{"formula": "Na6S2O8ClF", "sg": "Fm-3m, no. 225", "case": "temp. 300 K", "xc": "r²SCAN", "constant-volume volumetric heat capacity ρc_v [MJ/(m³ K)]": 2.22}
{"formula": "zinc molybdate (ZnMoO4)", "sg": "P-1, no. 2", "case": "temp. 300 K", "xc": "r²SCAN", "constant-volume volumetric heat capacity ρc_v [MJ/(m³ K)]": 2.18}